Calculated properties

At the r2SCAN meta-GGA level, the lanthanum copper oxide LaCuO3 [Pnma] shows a distance to the next valence band of its spin of 0.00 eV.
At the r2SCAN meta-GGA level, the silver chromium fluoride AgCrF7 [Pnma] shows a distance to the next valence band of its spin of 0.00 eV.